Computed values

When tetragonal ZnMn₆GeN₂ in P4/mmm, No. 123 is calculated with MS1 (remark: doubtful: the cell isn't fully relaxed), the volume is 12 Å³ per atom.

When monoclinic Al₂ScLuO₆ in P2₁/m, No. 11 is calculated with r²SCAN, the shear modulus is 129 GPa and the Young's modulus is 324 GPa.

When tetragonal C₂₄H₂₈LiN₈S₄Sm in I4̄, No. 82 is calculated with r2SCAN+rVV10, the electrons per atom (filled shells, H 1s) is 0.6, the band centre from the valence band top (filled shells, H 1s) is -5.50 eV, the electrons per atom (filled shells, S 3p) is 4.4 and the band centre from the valence band top (filled shells, S 3p) is -1.41 eV.

We ran r2SCAN with HSE06 band edges on a native H interstitial (Hᵢ) in orthorhombic Li₂OHI in Pnma, No. 62 (in the growth regime where the defect forms most readily) and found that its formation energy with Fermi level in mid gap is 1.76 eV.